Calculated properties

* mixed-valence perovskite AuBr₃Cs: rVV10 volume of the conventional unit cell 687.8 Å³, number of formula units Z 4, volume per atom 34.39 Å³
* LaNiO₃ (P2₁/m, #11): DFT-r2SCAN volume of the conventional unit cell 117.8 Å³, number of formula units Z 2